First-principles data

crystal  space group  method  largest electrons' part of the Pockels coefficient [pm/V]
InBa2AsS5  #36  r2SCAN and r2SCAN+rVV10  0.80